DFT results

Task: estimate the Boltzmann equation in the hybrid HSE06, with Ba's mass set to 87.6 result for BaCu2GeS4 in P3121 (temperature: 300, mass of: Ba, mass: 87.6).
Answer: mean lattice thermal conductivity at 300 K by the Boltzmann equation in HSE06, with one element's mass changed 1.49 W/(m K), lattice thermal conductivity in its best direction at 300 K by the Boltzmann equation in HSE06, with one element's mass changed 1.54 W/(m K), lattice thermal conductivity in its worst direction at 300 K by the Boltzmann equation in HSE06, with one element's mass changed 1.39 W/(m K), ratio of the best direction's lattice thermal conductivity to the worst's at 300 K by the Boltzmann equation in HSE06, with one element's mass changed 1.11, mean lattice thermal conductivity with one isotope of each element at 300 K by the Boltzmann equation in HSE06, with one element's mass changed 1.50 W/(m K) and mean width of the phonons, as a share of their frequency, at 300 K by the Boltzmann equation in HSE06, with one element's mass changed 5.07 %